DFT results

Within spin-polarised G0W0@r2SCAN (with r2SCAN+U's spin-orbit coupling added), VGa₃Sb₄ (P4̄3m) (start: r²SCAN) is found to have a band gap by G0W0 from r2SCAN with spin-orbit coupling of 0.87 eV, a splitting of the conduction edge between the spins by G0W0 from r2SCAN with spin-orbit coupling of 0.00 eV and a margin from the conduction edge up to the lowest empty d level by G0W0 from r2SCAN with spin-orbit coupling of 0.08 eV.